* TiNbO4 (space group I41md): r2SCAN+U crystallographic density Dx 4.97 g/cc, formation energy with respect to competing phases -11 meV atom⁻¹
* Fe3Zr2Si (space group P63/mmc): r²SCAN crystallographic density Dx 7.15 g/cc, formation energy with respect to competing phases -4 meV atom⁻¹, cohesive energy of the solid 5.46 eV atom⁻¹, DOS at EF 0.43 per eV per atom
* SiTeS (space group C2/m): r²SCAN crystallographic density Dx 3.17 g/cc, cohesive energy of the solid 3.70 eV atom⁻¹
* L12 Au3Ag (space group Pm-3m): r2SCAN+rVV10 crystallographic density Dx 16.95 g/cc, formation energy with respect to competing phases -11 meV atom⁻¹, cohesive energy of the solid 3.71 eV atom⁻¹, DOS at EF 0.26 per eV per atom
* bismuth(III) telluride (Bi2Te3) (space group C2/m): r2SCAN+rVV10 crystallographic density Dx 7.67 g/cc, formation energy with respect to competing phases 66 meV atom⁻¹, cohesive energy of the solid 2.72 eV atom⁻¹; vs experiment: Bi2Te3 (R-3m): density = 7.8587 g/cm³, cohesive energy = 2.34 eV per atom (heats of formation)
* Bi2Rh2La (space group P21/m): r²SCAN (remark: elastically unstable) crystallographic density Dx 10.7 g/cc
* AlGaCo (space group Pnma): r²SCAN crystallographic density Dx 5.87 g/cc, formation energy with respect to competing phases 95 meV atom⁻¹, cohesive energy of the solid 3.98 eV atom⁻¹, DOS at EF 0.44 per eV per atom
* HfMnIr (space group Imma): PBEsol crystallographic density Dx 15.51 g/cc, mean nearest-neighbour distance 2.607 Å, lattice constant a 4.820 Å, b 5.291 Å, cell parameter along the c axis 7.150 Å, avg. NN distance at the Hf site (16 neighbors) 2.999 Å
* Rb2NaInF6 (space group Fm-3m): r²SCAN crystallographic density Dx 4.33 g/cc, formation energy with respect to competing phases -49 meV atom⁻¹, cohesive energy of the solid 4.04 eV atom⁻¹
* TiMg7Cu16O32 (space group C2): r2SCAN+U crystallographic density Dx 4.63 g/cc, formation energy with respect to competing phases 122 meV atom⁻¹
* melt-quenched amorphous Si0.68La0.26Ti0.06O1.075N0.53: a learned potential dens. 3.831 g/cc, total atomic number density 72.671 atoms/nm³, average cation coordination number 4.865
* Hf3Cd3AgF20 (space group P63/m): r²SCAN crystallographic density Dx 5.61 g/cc